Simulation summary

When monoclinic TaSbO₅ (Pm, No. 6) is calculated with MACE-MPA-0 (machine-learned potential) (remark: doubtful), the unit cell volume (Z = 1) is 99.66 Å³.